crystal; symmetry; functional; remark; result
BaNiC2; Amm2; DFT-r2SCAN; signs depend on the cell's orientation; "piezoelectric coefficient e15 -0.03 C m⁻²; piezoelectric coefficient e24 -0.05 C m⁻²; piezoelectric coefficient e31 0.40 C m⁻²; piezoelectric coefficient e32 0.70 C m⁻²; piezoelectric coefficient e33 -0.25 C m⁻²"
As4GaNa3Sr3; P6_3mc; r2SCAN+rVV10 and r2SCAN; signs depend on the cell's orientation; "piezoelectric coefficient e15 -0.02 C m⁻²; piezoelectric coefficient e31 0.20 C m⁻²; piezoelectric coefficient e33 -0.44 C m⁻²"
InLa3S6; Cmc2_1; r2SCAN+rVV10 and r2SCAN; signs depend on the cell's orientation; "piezoelectric coefficient e15 0.09 C m⁻²; piezoelectric coefficient e24 0.05 C m⁻²; piezoelectric coefficient e31 0.00 C m⁻²; piezoelectric coefficient e32 -0.07 C m⁻²; piezoelectric coefficient e33 0.05 C m⁻²"
BeCdTe2; Pna2_1; r2SCAN+rVV10 and r2SCAN; signs depend on the cell's orientation; "piezoelectric coefficient e15 0.06 C m⁻²; piezoelectric coefficient e24 0.04 C m⁻²; piezoelectric coefficient e31 0.05 C m⁻²; piezoelectric coefficient e32 0.05 C m⁻²; piezoelectric coefficient e33 0.00 C m⁻²"